DFT results

NiPTi (space group P-6m2) was studied in r2SCAN meta-GGA, where its volume of the unit cell equals 39.26 Å³ and its number of atoms in the cell equals 3.

Within GGA-PBEsol, boron phosphate (space group C2) is found to have a unit cell volume (36 atoms) of 375.4 Å³.

AsGa5Sb2Se3 (space group Pmm2) was studied in HSE06 hybrid DFT, where its unit cell volume equals 298.3 Å³, its number of formula units Z equals 1 and its volume per atom equals 27.12 Å³.

BHoO3 (space group C2/c) was studied in r2SCAN meta-GGA, where its unit cell volume (60 atoms) equals 642.0 Å³ and its volume per atom equals 10.70 Å³.

HfAl2Ge (space group I-4m2) was studied in r2SCAN meta-GGA, where its unit cell volume equals 133.8 Å³ and its number of atoms in the cell equals 8.

Within r2SCAN meta-GGA, BaBiO3 (space group Imma) is found to have a volume of the unit cell of 331.4 Å³ and a number of atoms in the cell of 20.

cobalt metaborate (space group C2/c) was studied in PBEsol+U (remark: not the ground state), where its unit-cell volume equals 213.8 Å³ and its number of atoms in the cell equals 28.

Ga2H2Pb (space group P-3m1) was studied in PET-OMat-S (machine-learned potential), where its unit-cell volume equals 81.35 Å³ and its number of atoms in the cell equals 5.

Within r2SCAN meta-GGA, LaO6Ti2 (space group I-42m) is found to have a unit-cell volume of 230.0 Å³ and a number of atoms in the cell of 18.

YAu2Zn5 (space group Immm) was studied in r2SCAN meta-GGA, where its unit cell volume equals 282.1 Å³, its number of formula units Z equals 2 and its volume per atom equals 17.63 Å³.

Ga2Sb4Sr3 (space group C2/c) was studied in r2SCAN+rVV10, where its volume of the unit cell equals 1162 Å³ and its number of atoms in the cell equals 36.

AgAu4 (space group I4/m) was studied in EAM (force field), where its unit cell volume equals 168.4 Å³ and its number of atoms in the cell equals 10.